Simulation summary

Formula & Space group & Theory & Result \\
\hline
GdAg12Cd5AlSn5Te12Se12 & C2 & hybrid DFT (HSE06) & calculated Eg (direct) 0.77 eV \\
La2In & P-6m2, hexagonal & DFT (r2SCAN) & bulk modulus K 41 GPa \\
Rb2LiLaH6 & Fm-3m, cubic & hybrid DFT (HSE06) & calculated energy band gap 2.82 eV \\
BaCaSi & P4/nmm, tetragonal & HSE06 with spin–orbit coupling & 300 K thermoelectric power (TEP) without doping -552 μV/K; 600 K thermoelectric power (TEP) without doping -282 μV/K; 900 K thermoelectric power (TEP) without doping -192 μV/K \\